Within HSE06, CoNiAg6 [Cmmm] (remark: another spin order may be lower) is found to have a total spin moment per formula unit of 3.16 μB.

BeNF$_{7}$ [Cmc2$_{1}$] was studied in optB86b-vdW, where its magnetic moment equals 0.00 μB per formula unit.

Within r²SCAN, CuRuCo$_{2}$ [P$\bar{6}$m2] (remark: another spin order may be lower) is found to have a magnetic moment of 3.60 μB/formula unit.

Within r2SCAN+U+rVV10, PdCu$_{2}$Br$_{8}$ [C2/m] is found to have a magnetic moment per formula unit of 0.00 μB.

InNiLa [P$\bar{6}$2m] was studied in r²SCAN, where its total magnetization per formula unit equals 0.00 μB.

Within r²SCAN, Al$_{3}$La$_{2}$CaO$_{9}$ [P$\bar{3}$c1] (remark: the magnetic order is undecided) is found to have a magnetic moment per formula unit of 0.96 μB.

Within r²SCAN, FeCo3Ni4 [R3m] (remark: another spin order may be lower) is found to have a magnetic moment of 11.26 μB/formula unit.

MnCu4ZnInGa [P4/mmm] was studied in WC (remark: another spin order may be lower), where its net magnetisation equals 3.44 μB per formula unit.

Within r2SCAN+U, rhombohedral La2NiMnO6 [R-3] is found to have a magnetic moment per formula unit of 5.0 μB.

PdMg$_{2}$P [F$\bar{4}$3m] was studied in r²SCAN, where its total spin moment equals 0.00 μB per formula unit.

Within r²SCAN, MgScB$_{2}$N [R3m] is found to have a total spin moment per formula unit of 0.00 μB.

Within r2SCAN+rVV10, Zn$_{3}$CdO$_{4}$ [I$\bar{4}$2m] is found to have a total spin moment per formula unit of 0.00 μB.

CdGeFe$_{2}$O$_{5}$ [P2$_{1}$/m] was studied in PBE+U, where its total magnetic moment equals 0.00 μB/formula unit.

barium disilicate [Cmc2$_{1}$] was studied in PBE, where its magnetic moment equals 0.00 μB per formula unit.

Within r2SCAN+U, Pb2Ti4O9F2 [C2/m] is found to have a total spin moment of 0.00 μB per formula unit.

Within r2SCAN+rVV10, UOSeI [R3m] is found to have a total spin moment per formula unit of 1.0 μB.